DFT results

formula  symmetry  theory  result
CaZnOS  P63mc  DFT-r2SCAN  conventional cell volume 138.0 Å³; number of atoms in the cell 8; volume per atom 17.25 Å³
Sr3Mg2P4  C2/m, No. 12  PET-OMat-S (machine-learned potential)  conventional cell volume (Z = 2) 444.8 Å³
copper(II) sulfide  P3m1, No. 156  DFT-r2SCAN  conventional cell volume 276.3 Å³; number of atoms in the cell 16
Ca3BiBrCl2  P4/mmm  DFT-HSE06  conventional cell volume 224.6 Å³; number of atoms in the cell 7; volume per atom 32.09 Å³
Ba3CeCr2O9  P-3m1, No. 164  DFT-r2SCAN  conventional cell volume (Z = 1) 203.1 Å³
antifluorite magnesium plumbide  -  r2SCAN+rVV10  conventional cell volume (12 atoms) 315.4 Å³; volume per atom 26.28 Å³
Sc4Ni3  C2/m  DFT-r2SCAN  conventional cell volume 256.6 Å³; number of atoms in the cell 14
Ra2Cd2P3  C2/m, No. 12  r2SCAN+rVV10  conventional cell volume (Z = 4) 789.6 Å³; volume per atom 28.20 Å³
WSb2O6  Fmm2, No. 42  r2SCAN+D4  conventional cell volume (36 atoms) 501.1 Å³
TlGa5(OH)6F12  P-1  DFT-r2SCAN  conventional cell volume 303.9 Å³; number of atoms in the cell 30
Ti5VC5  C2/m, No. 12  DFT-r2SCAN  conventional cell volume 236.3 Å³; number of atoms in the cell 22
Be2Zn2TeSe3  Pm, No. 6  HSE12  conventional cell volume 169.9 Å³; number of formula units Z 1